| formula | symmetry | case | functional | result | experiment |
|---|---|---|---|---|---|
| GaCr3C2 | #194 | ε = +1% along [11-20], all other strain components zero | PBEsol+DMFT | electronic heat capacity coefficient γ 22.896 mJ/(mol K²) | - |
| FeY2C | #71 | -0.5% equibiaxial strain in (001) | PBEsol+DMFT | electronic heat capacity coefficient γ 13.388 mJ/(mol K²) | - |
| Zr4MnGa3 | Pmm2 | - | r2SCAN | energy above hull 57 meV/atom; cohesive energy 4.84 eV/atom; states at Fermi level 0.60 per eV per atom; unenhanced Sommerfeld coefficient 11.20 mJ/(mol K²); density 6.80 g/cm³ | - |
| Al3Mg2Ge | #166 | - | r2SCAN | energy above hull 192 meV/atom; cohesive energy 3.00 eV/atom; states at Fermi level 0.41 per eV per atom; unenhanced Sommerfeld coefficient 5.82 mJ/(mol K²); density 3.06 g/cm³ | - |
| TaNb2Mn | I4/mmm | - | r2SCAN | energy above hull 103 meV/atom; cohesive energy 5.98 eV/atom; states at Fermi level 0.67 per eV per atom; unenhanced Sommerfeld coefficient 6.32 mJ/(mol K²); density 10.86 g/cm³; formation energy with spin-orbit coupling 0.032 eV/atom | - |
| SmCuO3 | Pm-3m | - | PBEsol+DMFT | electronic heat capacity coefficient γ 3.200 mJ/(mol K²) | - |
| AuPdMg2 | #123 | - | r2SCAN | energy above hull 1 meV/atom; cohesive energy 3.40 eV/atom; states at Fermi level 0.30 per eV per atom; unenhanced Sommerfeld coefficient 2.80 mJ/(mol K²); density 8.81 g/cm³; formation energy with spin-orbit coupling -0.669 eV/atom | - |
| InNiCa | #12 | - | r2SCAN | energy above hull 22 meV/atom; cohesive energy 3.41 eV/atom; states at Fermi level 0.48 per eV per atom; unenhanced Sommerfeld coefficient 3.39 mJ/(mol K²); density 5.41 g/cm³ | - |
| C2CuN2Se2 | P21/c | on the lattice of C2HgN2Se2 | PBEsol+DMFT | electronic heat capacity coefficient γ 11.459 mJ/(mol K²) | - |
| barium iodate (Ba(IO3)2) | #15 | - | r2SCAN | isochoric heat capacity (50 K) 55.8 J/(mol K); isochoric heat capacity (100 K) 103.5 J/(mol K); isochoric heat capacity (200 K) 151.2 J/(mol K); isochoric heat capacity (298 K) 177.3 J/(mol K); isochoric heat capacity (600 K) 207.9 J/(mol K); isochoric heat capacity (1000 K) 217.8 J/(mol K) | heat capacity = 187.4 J/(mol K) (298 K) |
| TiBaNa2O4 | #121 | - | r2SCAN | isochoric heat capacity (50 K) 36.8 J/(mol K); isochoric heat capacity (100 K) 83.2 J/(mol K); isochoric heat capacity (200 K) 136.8 J/(mol K); isochoric heat capacity (298 K) 162.4 J/(mol K); isochoric heat capacity (600 K) 188.0 J/(mol K); isochoric heat capacity (1000 K) 195.2 J/(mol K) | - |
| CuMg3Si2 | #62 | - | r2SCAN | energy above hull 111 meV/atom; cohesive energy 3.15 eV/atom; states at Fermi level 0.34 per eV per atom; unenhanced Sommerfeld coefficient 4.74 mJ/(mol K²); density 2.93 g/cm³ | - |